Within DFT (r2SCAN), SrO [Pm-3m] is found to have a density of 5.76 g/cm³, an energy above competing phases of 381 meV/atom and a cohesive energy of 4.91 eV/atom. When SrO (Fm-3m) is measured, the cohesive energy is 240 kcal/mol. When SrO (cubic, Fm-3m) is measured, the density is 5.05 g/cm³.
Co4Ni5(100) [I4/mmm] (11.0 Å thick layer) was studied in DFT (r2SCAN), where its magnetic moment equals 1.25 μB/atom.